{"formula": "monoclinic Fe3PdPt2", "sg": "No. 10", "xc": "EAM (force field)", "isotropic shear modulus μ (Hill approximation) [GPa]": 58.64, "E_VRH [GPa]": 160.4, "Poisson's ratio (Voigt–Reuss–Hill average)": 0.367, "longitudinal sound velocity vl (polycrystalline) [km s⁻¹]": 4.436, "polycrystalline transverse sound velocity [km s⁻¹]": 2.032, "elastic-constant Debye temperature TD [K]": 290.4}
{"formula": "monoclinic AsRh2SbTi2", "sg": "No. 6", "case": "V_As, on the 1b lattice site at 0.62, 0.5, 0.37", "xc": "DD-RSH-CAM", "remark": "further charges may be stable", "(+/0) CTL above the VBM [eV]": 0.42, "(+/0) CTL below the CBM [eV]": 0.93, "(0/-) CTL above the VBM [eV]": 0.47, "(0/-) CTL below the CBM [eV]": 0.88, "(-/2-) CTL above the VBM [eV]": 0.73, "(-/2-) CTL below the CBM [eV]": 0.62}